Calculated properties

r²SCAN+rVV10 predicts that monoclinic Ba2CuAgN [P21/m] has a bare intraband plasma frequency ħω_p of 2.42 eV, a lowest bare plasma energy over all polarisations of 0.81 eV, a percentage of solar radiation absorbed by an opaque slab of 60 %, a VLT (10 nm film) of 37 %, a width of the hyperbolic frequency range of 0.51 eV and a mean imaginary dielectric constant ε₂ due to interband transitions at wavelengths of 800 to 2500 nm of 9.3.